Calculated properties

BN (boron nitride) in P-6m2, No. 187
functional: r²SCAN+rVV10
energy separation between the two highest valence bands: 0.12 eV

La5Ir3Ga2 in I213, No. 199
functional: r²SCAN
La 5d projected DOS at the Fermi level (states/eV per La atom): 1.19
La 4f projected DOS at the Fermi level (states/eV per La atom): 0.14
Ir 5d projected DOS at the Fermi level (states/eV per Ir atom): 0.43
Ga 4s projected DOS at the Fermi level (states/eV per Ga atom): 0.043
Ga 4p projected DOS at the Fermi level (states/eV per Ga atom): 0.83

CaF2(111)/Ag3PSe4(010) interface
functional: r²SCAN+rVV10 with HSE06 band edges
valence band offset (CaF2 relative to Ag3PSe4): -4.04 eV
conduction band offset (CaF2 relative to Ag3PSe4): 4.13 eV

Sc4ZnC2Bi in P-6m2, No. 187
functional: r²SCAN
ρλ product along the least favorable axis: 349 ×10⁻¹⁶ Ω m²

WTaCu2 in P-6m2, No. 187
functional: HSE
frequency of the lowest Γ-point optical mode (negative values denote imaginary frequencies): 51.92 cm-1

Rb3SnBr7 in Cm, No. 8
functional: r²SCAN+rVV10
energy above the convex hull: 87 meV per atom
atomization energy per atom: 2.90 eV/atom
mass density: 3.78 g/cm^3
formation energy with SOC: -1.416 eV/atom

La2Si2O7(011)/AlGaAs2(112) [zincblende (110)] interface
functional: r²SCAN+rVV10 with HSE06 band edges
valence band offset (La2Si2O7 relative to AlGaAs2): -2.67 eV
conduction band offset (La2Si2O7 relative to AlGaAs2): 2.53 eV

Ta2Ru in P4/mmm, No. 123
functional: optB86b-vdW
formation energy from the elements: -0.26 eV/atom

P21/m Zn3Mo2O9(001) on C2/m AlNbO4(20-1)
functional: r²SCAN+rVV10
work of separation: 0.761 J/m²
minimum atom–atom distance between film and substrate: 1.91 Å
interface dipole: 0.168 eV

LaAuTe2 in Pc, No. 7
functional: optPBE-vdW
volume per atom: 38.2 Å³/atom

Zn4AlGaO7 in P63/mmc, No. 194
functional: MACE-MPA-0+D3(BJ) (machine-learned potential)
frequency of the lowest Γ-point optical mode (negative values denote imaginary frequencies): 25.89 cm-1

ErCmS3 in Cmcm, No. 63
functional: r²SCAN
non-4f contribution to the total magnetic moment: 0.00 μB per formula unit